Compound  Symmetry  Method  Result
tetragonal Zr2PdZn  P4/mmm, #123  r2SCAN  plasma frequency ω_p 4.11 eV; root mean square (RMS) electron velocity on the Fermi surface 4.31 ×10⁵ m/s; interconnect figure of merit ρλ 13.1 ×10⁻¹⁶ Ω m²; min. plasma freq. 4.08 eV; ω_p,max 4.16 eV; product of bulk resistivity and mean free path (ρ_0λ) along the optimal axis 12.9 ×10⁻¹⁶ Ω m²
orthorhombic KDyMo2O8  Pbcn, #60  r2SCAN  mean Bader atomic volume of potassium 20.6 Å^3; mean Bader atomic volume of dysprosium 12.9 Å^3; mean Bader atomic volume of molybdenum 10.0 Å^3; mean Bader atomic volume of oxygen 15.8 Å^3